CuGaSe2, doped with 10^20.7 cm⁻³ Zn, grown at 650 °C with anion share 1 and copper share 0.75 and 10^0 bar of hydrogen
functional: VASP (PBEsol)
acceptor transition level relative to the VBM: 0.0408 eV
dopant supersaturation: -0.206 eV

Lu2ZrO5 (I-4m2)
functional: r²SCAN
electronic dielectric constant: 4.36
frequency of the softest optical mode at the Brillouin-zone center: 55 cm^-1
maximum zone-center phonon frequency with LO-TO splitting: 716 cm^-1
mean polar phonon frequency: 72 cm^-1

LuI3 (P63/mmc)
functional: r²SCAN+D4
formation energy: -1.43 eV atom⁻¹
expt.: LuI3 (R-3): formation enthalpy -548 kJ/mol (298 K)

Zn2AlSiP4 (I-42m)
functional: GGA-PBEsol
phonon-limited resistivity along the most conductive direction at room temperature: 35.88 μΩ-cm
ρ_max/ρ_min over crystal directions: 1.51
phonon contribution to the electrical resistivity at 77 K (Ziman formula): 6.08 μΩ-cm
temperature coefficient of the phonon-limited resistivity at room temperature: 0.38 % per K
electron momentum relaxation time at room temperature (Drude model): 11.5 fs
DFT-PBEsol intraband plasma frequency: 3.25 eV

IrGe2 (Fm-3m)
functional: r²SCAN
density ρ: 10.82 g/cm3
energy relative to the most stable decomposition products: 52 meV per atom
cohesive energy per atom: 5.18 eV atom⁻¹
Fermi-level density of states: 0.38 per eV per atom

PdTa2S6 (C2/m)
functional: r²SCAN+rVV10
density ρ: 6.25 g/cm3
energy relative to the most stable decomposition products: -29 meV per atom
cohesive energy per atom: 5.38 eV atom⁻¹

Nb2CCl2 MXene (P-3m1)
functional: r²SCAN+rVV10
formation energy: -1.25 eV atom⁻¹

HfWO5 (C2/c)
functional: HSE
calculated minimum vertical gap between the valence and conduction bands: 4.25 eV
density ρ: 6.06 g/cm3

RbGaF4 (Cmcm)
functional: HSE
calculated minimum vertical gap between the valence and conduction bands: 8.19 eV

La2Bi (I4/mmm)
functional: GGA-PBEsol
remark: without LO-TO splitting
highest-frequency Γ mode without LO–TO splitting: 118 cm^-1

(111) facet of Cu (400 °C, 10000 Pa)
functional: our DFT code (PBE)
remark: counted from water less hydrogen
energy of O(ads): 0.96 eV

NaLiTe (F-43m)
functional: r²SCAN
magnetic moment per atom: 0.00 μ_B/atom